Simulation summary

[r2SCAN meta-GGA] trigonal TlInGeF6 (space group P3m1): average Bader charge of Tl = 0.91 e, average Bader charge of In = 0.97 e, average Bader charge of Ge = 2.78 e, average Bader charge of F = -0.78 e
[r2SCAN meta-GGA] ZrRuIrIn (space group F-43m): average Bader charge of Zr = 1.72 e, average Bader charge of Ru = -0.79 e, average Bader charge of Ir = -1.49 e, average Bader charge of In = 0.56 e
[r2SCAN meta-GGA] orthorhombic barium indium phosphide Ba7In2P2 (space group Cmmm): average Bader charge of Ba = 1.05 e, average Bader charge of In = -1.70 e, average Bader charge of P = -1.97 e
[r2SCAN+U] Ni2Fe3Sn(PO4)6 (space group R3): average Bader charge of Ni = 1.47 e, average Bader charge of Fe = 2.07 e, average Bader charge of Sn = 2.75 e, average Bader charge of P = 3.91 e, average Bader charge of O = -1.47 e
[r2SCAN+rVV10] tetragonal Ba8P5Se (space group I-4): average Bader charge of Ba = 1.29 e, average Bader charge of P = -1.78 e, average Bader charge of Se = -1.44 e
[r2SCAN+rVV10] monoclinic C12H8N2O4Se (space group C2/c): average Bader charge of C = 0.01 e, average Bader charge of H = 0.11 e, average Bader charge of O = -0.50 e, average Bader charge of N = 0.34 e, average Bader charge of Se = 0.39 e
[r2SCAN meta-GGA] TaNb4Mo5 (space group P4/mmm): average Bader charge of Ta = 0.55 e, average Bader charge of Nb = 0.57 e, average Bader charge of Mo = -0.57 e
[r2SCAN meta-GGA] tetragonal yttrium iridium platinum germanide YIrPtGe2 (space group P4/nmm): average Bader charge of Y = 1.84 e, average Bader charge of Ir = -0.96 e, average Bader charge of Pt = -1.47 e, average Bader charge of Ge = 0.30 e